At the PET-MAD, anharmonic (SCPH), at 300 K, on a structure that the potential relaxed and DFT didn't level, Mg3SiTe in No. 160 (temperature: 300) shows a mean atomic volume at 300 K by SCPH with a machine-learned force field (MLFF) of 26.84 A^3/atom and a S_vib (300 K, SCPH, MLIP) of 150.0 J/(mol K).
At the PET-MAD, anharmonic (SCPH), at 300 K, on a structure that the potential relaxed and DFT didn't level, GaGeSbO6 in No. 102 (temperature: 300) shows a mean atomic volume at 300 K by SCPH with a machine-learned force field (MLFF) of 10.38 A^3/atom and a S_vib (300 K, SCPH, MLIP) of 138.6 J/(mol K).